DFT results

| Compound | Symmetry | Theory | Result |
|---|---|---|---|
| Pb6STe5 | #12 | MACE-MPA-0 (machine-learned potential) | unit cell volume (Z = 2) 815.6 Å³ |
| In2PdHg2Cl8 | #12 | rVV10 | conventional cell volume 696.4 Å³; number of atoms in the cell 26 |
| VFeC | #156 | DFT-PBEsol | volume of the conventional unit cell (Z = 1) 29.42 Å³ |
| Sr4Zn | I4/mmm | DFT-PBEsol | unit cell volume 418.2 Å³; number of formula units Z 2 |
| beta-W-type Nb3In | - | SevenNet-0 (machine-learned potential) | conventional cell volume (8 atoms) 152.2 Å³; volume per atom 19.03 Å³ |
| calcium metaantimonate (CaSb2O6) | #136 | r2SCAN+rVV10 | cell volume 222.1 Å³; number of atoms in the cell 18 |
| RhAsP | #14 | DFT-HSE06 | cell volume 190.9 Å³; number of formula units Z 4 |
| alpha-cesium antimony chloride | #164 | DFT (LDA) | cell volume 398.9 Å³; number of atoms in the cell 14 |
| LaAl3Te6 | #97 | DFT-r2SCAN | conventional cell volume 1358 Å³; number of formula units Z 4 |
| Ni2AgTe4 | Fd-3m | DFT-PBEsol | unit cell volume 1311 Å³; number of formula units Z 8 |
| Ag2AuSn | #25 | DFT-PBEsol | unit cell volume (8 atoms) 146.0 Å³ |
| GeSi2O6 | #21 | SevenNet-0 (machine-learned potential) | volume of the unit cell (18 atoms) 268.1 Å³ |